Simulation summary

r2SCAN meta-GGA gives Mg$_{6}$GaAl$_{2}$ (P$\bar{6}$2m, No. 189) a unit-cell volume of 180.8 Å³ and a number of formula units Z of 1.

r2SCAN meta-GGA predicts that TiMo2TaSi4 (Pmm2) has a unit-cell volume of 118.7 Å³, a number of formula units Z of 1 and a volume per atom of 14.84 Å³.

PET-OMat-S (machine-learned potential) predicts that K$_{2}$PdH$_{3}$Br (Amm2, No. 38) has a unit-cell volume of 282.0 Å³, a number of atoms in the cell of 14 and a volume per atom of 20.14 Å³.

DFT (PBEsol) predicts that LaNiZnGa (R3m, No. 160) has a unit-cell volume (hexagonal axes, 12 atoms) of 230.2 Å³ and a volume per atom of 19.18 Å³.

r2SCAN+rVV10 predicts that CsScSe$_{2}$ (R$\bar{3}$m, No. 166) has a unit-cell volume (hexagonal axes, 12 atoms) of 344.6 Å³.

r2SCAN meta-GGA predicts that Mn2Fe (Cmcm) has a unit-cell volume (Z = 4) of 155.5 Å³.

DFT (PBE) predicts that tetragonal scheelite bismuth orthovanadate has a unit-cell volume (24 atoms) of 314.4 Å³.

RPBE gives ZrN (P63/mmc) a unit-cell volume (4 atoms) of 48.91 Å³.

r2SCAN meta-GGA gives HfWC$_{2}$ (P$\bar{6}$m2, No. 187) a unit-cell volume (4 atoms) of 46.18 Å³.

r2SCAN+rVV10 gives InCl2 (Pnna) a unit-cell volume (Z = 8) of 723.1 Å³.

GFN1-xTB (tight binding) gives Ga6PAs5 (P3m1) a unit-cell volume (12 atoms) of 285.6 Å³.

r2SCAN meta-GGA predicts that PdAsO4 (Pnc2) has a unit-cell volume (Z = 2) of 120.8 Å³.

r2SCAN meta-GGA predicts that K$_{3}$Cu$_{3}$As$_{2}$ (R$\bar{3}$m, No. 166) has a unit-cell volume (hexagonal axes) of 587.0 Å³, a number of formula units Z of 3 and a volume per atom of 24.46 Å³.

r2SCAN meta-GGA predicts that PaPt$_{5}$Al (P4/mmm, No. 123) has a unit-cell volume (Z = 1) of 120.3 Å³ and a volume per atom of 17.18 Å³.

r2SCAN+rVV10 predicts that ZnGaPS (R3m) has a unit-cell volume (hexagonal axes) of 242.2 Å³ and a number of formula units Z of 3.

rSCAN gives Rb$_{2}$NaP (P6$_{3}$/mmc, No. 194) a unit-cell volume of 270.7 Å³ and a number of atoms in the cell of 8.

r2SCAN meta-GGA predicts that Al$_{7}$As$_{3}$Sb$_{4}$ (R3m, No. 160) has a unit-cell volume (hexagonal axes, 42 atoms) of 1118 Å³.

DFT (PBEsol) predicts that GeSi2C2Sn (Cm) has a unit-cell volume (12 atoms) of 181.0 Å³.

r2SCAN meta-GGA gives dihafnium sulfide (P$\bar{3}$m1, No. 164) a unit-cell volume (Z = 1) of 57.93 Å³ and a volume per atom of 19.31 Å³.

vdW-DF-cx predicts that barium platinate (C2/m, No. 12) has a unit-cell volume (Z = 4) of 305.5 Å³.

r2SCAN meta-GGA predicts that NaBaHfBiO$_{6}$ (I$\bar{4}$m2, No. 119) has a unit-cell volume of 284.3 Å³ and a number of atoms in the cell of 20.

HSE06 hybrid DFT predicts that Ca$_{4}$PbTe$_{5}$ (I4/mmm, No. 139) has a unit-cell volume (20 atoms) of 659.5 Å³ and a volume per atom of 32.97 Å³.

r2SCAN+D3(BJ) predicts that C$_{22}$H$_{12}$O$_{4}$ (P$\bar{1}$, No. 2) has a unit-cell volume (Z = 2) of 740.1 Å³.

PET-OMat-S (machine-learned potential) gives Ir2PtNiSi4 (Amm2) a unit-cell volume (16 atoms) of 216.8 Å³ and a volume per atom of 13.55 Å³.

PET-OMat-S (machine-learned potential) gives C15 LaRh$_{2}$ a unit-cell volume of 456.2 Å³ and a number of formula units Z of 8.

PET-MAD-S 1.6 (machine-learned potential) gives Ga3SbNAs3 (Amm2) a unit-cell volume (16 atoms) of 335.4 Å³ and a volume per atom of 20.96 Å³.

HSE06 hybrid DFT predicts that LuRbO2 (R-3m) has a unit-cell volume (hexagonal axes, 12 atoms) of 225.0 Å³ and a volume per atom of 18.75 Å³.

r2SCAN meta-GGA gives ZnBeS2 (Pmn21) a unit-cell volume (Z = 2) of 135.3 Å³.

PBE+U predicts that Mg2CdV2O8 (P21/c) has a unit-cell volume (26 atoms) of 394.2 Å³ and a volume per atom of 15.16 Å³.

GFN1-xTB (tight binding) predicts that In7P5As2 (R3m) has a unit-cell volume (hexagonal axes) of 1133 Å³, a number of atoms in the cell of 42 and a volume per atom of 26.97 Å³.

DFT (PBEsol) gives BaMg$_{2}$Sb$_{2}$ (I4/mmm, No. 139) a unit-cell volume (Z = 2) of 297.5 Å³.

r2SCAN meta-GGA predicts that Na$_{2}$Zn$_{11}$S$_{12}$ (P$\bar{4}$m2, No. 115) has a unit-cell volume (Z = 1) of 487.8 Å³.